Calculated properties

[DFT-PBEsol] hexagonal Co2Ge in P63/mmc: conventional cell volume = 66.55 Å³, number of formula units Z = 2
[SG4] tetragonal PtLa2CaSr in P4/mmm: unit cell volume (5 atoms) = 189.1 Å³, volume per atom = 37.82 Å³
[DFT-r2SCAN] trigonal Al2AgCo in P-3m1: unit-cell volume (4 atoms) = 56.85 Å³
[PET-MAD-S 1.6+D3(BJ) (machine-learned potential)] cassiterite (tin dioxide): volume of the conventional unit cell (6 atoms) = 72.02 Å³
[DFT-PBEsol] orthorhombic NbTi4ZrNaSi10As2 in Amm2: unit cell volume = 601.5 Å³, number of atoms in the cell = 38, volume per atom = 15.83 Å³
[vdW-DF-C09] trigonal H2CdO2 in P-3m1: cell volume V (Z = 1) = 47.63 Å³, volume per atom = 9.526 Å³
[DFT-PBEsol] 4H-silicon carbide in P63mc: cell volume V (Z = 4) = 82.53 Å³
[r2SCAN+SOC] WPt3 in Pmmn: conventional cell volume (8 atoms) = 121.6 Å³
[DFT-r2SCAN] cubic Al2Mo3C in P4132: cell volume (24 atoms) = 321.8 Å³
[PET-OMat-S (machine-learned potential)] triclinic Sr4AsP11 in P1: cell volume = 389.1 Å³, number of formula units Z = 1
[DFT-r2SCAN] Ta3RuVN5 in P3m1: conventional cell volume = 103.2 Å³, number of atoms in the cell = 10, volume per atom = 10.32 Å³
[PBE+D3] monoclinic NOCl2 in P21: unit cell volume = 369.1 Å³, number of formula units Z = 4, volume per atom = 23.07 Å³
[vdW-DF-cx] monoclinic calcium diantimonide (CaSb2) in P21/m: unit cell volume = 168.7 Å³, number of atoms in the cell = 6, volume per atom = 28.11 Å³
[DFT-PBE] cubic sodium (Na) in Im-3m: unit cell volume = 73.22 Å³, number of atoms in the cell = 2
[DFT-HSE06] cubic SnCa6O8 in Fm-3m: unit cell volume (60 atoms) = 869.1 Å³, volume per atom = 14.48 Å³
[AM05] trigonal Cd6S4SeTe in P3m1: volume of the unit cell = 325.0 Å³, number of formula units Z = 1, volume per atom = 27.08 Å³
[MACE-MPA-0 (machine-learned potential)] beta-tin Si in I41/amd: unit cell volume = 60.71 Å³, number of atoms in the cell = 4
[MACE-MPA-0 (machine-learned potential)] GaAlP2 in P3m1: volume of the unit cell = 83.76 Å³, number of formula units Z = 1
[PET-OMAD-S (machine-learned potential)] PX-phase lead titanate: unit cell volume = 583.1 Å³, number of atoms in the cell = 40
[DFT-PBEsol] β-germanium nitride in P63/m: conventional cell volume = 173.0 Å³, number of formula units Z = 2
[SevenNet-l3i5 (machine-learned potential)] hexagonal ZnPtBa in P63/mmc: unit cell volume (6 atoms) = 159.9 Å³
[DFT-PBEsol] cubic WTi in Fd-3m: volume of the conventional unit cell = 251.0 Å³, number of atoms in the cell = 16, volume per atom = 15.68 Å³
[r2SCAN+U+rVV10] orthorhombic CrSr2O3 in Immm: volume of the conventional unit cell = 175.9 Å³, number of formula units Z = 2
[optB88-vdW] trigonal Li2TeI6 in P-31m: conventional cell volume = 328.0 Å³, number of formula units Z = 1
[PET-OMat-S (machine-learned potential)] rhombohedral PtCo3Si4 in R3: cell volume (hexagonal axes) = 283.4 Å³, number of formula units Z = 3
[vdW-DF-cx] tetragonal zircon bismuth vanadate in I41/amd: unit cell volume (24 atoms) = 352.7 Å³
[r2SCAN+rVV10] monoclinic TaAuSe in P2/m: cell volume = 925.4 Å³, number of formula units Z = 16
[DFT-r2SCAN] Cr4AgCdSe8 in F-43m: cell volume (56 atoms) = 1241 Å³, volume per atom = 22.16 Å³
[r2SCANh] cubic Al3Ga12BP16 in I-43m: conventional cell volume = 1254 Å³, number of formula units Z = 2
[DFT (LDA)] marcasite-type iron diselenide: volume of the conventional unit cell = 94.26 Å³, number of atoms in the cell = 6
[DFT-r2SCAN] orthorhombic Zr2PbBaO6 in Pmm2: volume of the unit cell = 148.4 Å³, number of formula units Z = 1
[PET-MAD-S 1.6 (machine-learned potential)] HfZrSe4 in Pc: unit cell volume = 277.0 Å³, number of atoms in the cell = 12